{"formula": "ordered W₀.₅Mo₀.₅S₂", "sg": "P6̄m2", "case": "niobium incorporated on the molybdenum sublattice, under the most favorable growth conditions for the defect", "xc": "r²SCAN+rVV10 with HSE06 band edges", "midgap formation energy [eV]": -0.30}